DFT results

At the GGA-PBE level, Ca3Ag3P2As [P-6, no. 174] shows a conventional cell volume (Z = 1) of 186.4 Å³. According to GGA-PBE, Cs6OBr4 [R-3c, no. 167] has a conventional cell volume (hexagonal axes) of 3012 Å³ and a number of formula units Z of 6.